* Ba2Cu2Sn (C2/c): r²SCAN interband contribution to ε2 at 0.5 eV 32, interband contribution to ε2 at 0.75 eV 47, interband contribution to ε2 at 1 eV 33, interband contribution to ε2 at 1.25 eV 30, interband contribution to ε2 at 1.5 eV 27, interband contribution to ε2 at 2 eV 16
* Li4CrPu3S8 (R-3m): r²SCAN m*_DOS (electrons) 2.2 mₑ, conduction-band effective DOS at 300 K 8.2e+19 per cm³, separation between the lowest conduction band and the next one of the same spin 0.28 eV, energy separation to the opposite-spin conduction band minimum 1.00 eV, valence-band hole effective mass 49 mₑ, valence-band density-of-states effective mass 20 mₑ
* Nb3Be3Ga2 (Cmcm): r²SCAN volume 13.4 Å3/atom
* vanadium pentoxide (001) covered by Ca2Pt3O8(0001): r²SCAN+rVV10 with HSE06 band edges valence band offset (film relative to the substrate) 1.48 eV, conduction band offset (film relative to the substrate) 1.61 eV